Formula & Space group & Theory & Result \\
\hline
PoS & P42/mmc & r²SCAN+rVV10 & unit-cell volume 126.2 Å³; number of formula units Z 2 \\
GaNaK2I4 & P2/m & HSE & cell volume V 324.2 Å³; number of atoms in the cell 8 \\